DFT results

Tl3La3S3Te2Se (Cm, no. 8) was studied in PET-OMat-S (machine-learned potential), where its compression modulus equals 28 GPa.